Simulation summary

WSiC2 (R3m) | GGA-PBEsol | conventional cell volume (hexagonal axes) 138.2 Å³ | number of atoms in the cell 12
TlPb2BiTe4 (P4/mmm) | r²SCAN | conventional cell volume (Z = 1) 274.3 Å³
monoclinic BaPbO4H4 (P2, no. 3) | r²SCAN+rVV10 | conventional cell volume 130.4 Å³ | number of formula units Z 1
WBeB (P63/mmc) | r²SCAN | conventional cell volume 55.38 Å³ | number of formula units Z 2
trigonal PtSiCSn (P3m1, no. 156) | rev-vdW-DF2 | conventional cell volume (8 atoms) 130.1 Å³
Hf4SnPbAs6 (I-42m) | r²SCAN | conventional cell volume 491.5 Å³ | number of formula units Z 2 | volume per atom 20.48 Å³
orthorhombic LaSCl (lanthanum sulfide chloride) (Pnma, no. 62) | PET-MAD-S 1.6+D3(BJ) (machine-learned potential) | conventional cell volume (Z = 4) 281.9 Å³
hexagonal Ni3Ta3Si2B (P-62m, no. 189) | r²SCAN | conventional cell volume (9 atoms) 113.2 Å³
simple cubic arsenic | GGA-PBE | conventional cell volume 20.37 Å³ | number of atoms in the cell 1 | volume per atom 20.37 Å³
cubic BaKAs (F-43m, no. 216) | PET-OMat-S+D3(BJ) (machine-learned potential) | conventional cell volume 466.7 Å³ | number of atoms in the cell 12
tetragonal CdSiP2 (cadmium silicon phosphide) (I-42d, no. 122) | PET-OMAD-S (machine-learned potential) | conventional cell volume 334.7 Å³ | number of atoms in the cell 16
monoclinic MoNbHf4C6 (C2/m, no. 12) | HSE | conventional cell volume (Z = 2) 282.2 Å³